First-principles data

| Compound | Symmetry | Functional | Remark | Result |
|---|---|---|---|---|
| Ba2Ni(OH)6 | P21/c, monoclinic | r2SCAN+U | - | unit-cell volume (30 atoms) 316.5 Å³ |
| Rb2CuAuCl2Br4 | I4/mmm, tetragonal | PET-MAD-S 1.6 (machine-learned potential) | - | unit cell volume 599.8 Å³; number of atoms in the cell 20; volume per atom 29.99 Å³ |
| Cd3STe2 | Cm, monoclinic | Stillinger-Weber (force field) | - | cell volume V (24 atoms) 736.9 Å³ |
| 1T-SnSe2 | - | rVV10 | doubtful: it relaxed to a cell whose proportions differ from the given one's by over 8% | conventional cell volume (3 atoms) 81.53 Å³; volume per atom 27.18 Å³ |
| ZrNb2H6 | Immm | r2SCAN | - | unit-cell volume (Z = 2) 148.7 Å³; volume per atom 8.260 Å³ |
| NiCr2TcO6 (nickel chromium technetium oxide) | R3, rhombohedral | r2SCAN+U | - | cell volume (hexagonal axes) 302.7 Å³; number of atoms in the cell 30; volume per atom 10.09 Å³ |
| Fe2Au3C (iron gold carbide) | P4332, cubic | PBE | - | unit cell volume 345.8 Å³; number of formula units Z 4 |
| LiMgSiS | R-3m, rhombohedral | r2SCAN | - | volume of the conventional unit cell (hexagonal axes, 24 atoms) 471.4 Å³ |
| MoCo2Cu | I4/mmm | HSE06 | - | volume of the conventional unit cell (8 atoms) 91.92 Å³ |
| Ti2Mn2Rh2GaAl | P-4m2, tetragonal | r2SCAN | - | volume of the unit cell 114.6 Å³; number of formula units Z 1; volume per atom 14.32 Å³ |
| Na-Au-Sn compound Na2AuSn | F-43m, cubic | r2SCAN | - | unit cell volume (Z = 4) 341.0 Å³ |
| LiTa11Si24 (lithium tantalum silicide) | C2, monoclinic | r2SCAN | - | unit cell volume 1035 Å³; number of atoms in the cell 72; volume per atom 14.37 Å³ |
| zinc-blende CdTe | F-43m | PBEsol | - | unit-cell volume (8 atoms) 274.7 Å³ |
| AsNbO4 | P-1, triclinic | rVV10 | - | unit cell volume (12 atoms) 164.0 Å³; volume per atom 13.67 Å³ |
| NaNi2Ge2 | I-42m | r2SCAN | - | conventional cell volume (20 atoms) 355.8 Å³; volume per atom 17.79 Å³ |
| Li3SbS4 | I-42m, tetragonal | r2SCAN+D3(BJ) | - | unit cell volume (Z = 2) 341.2 Å³ |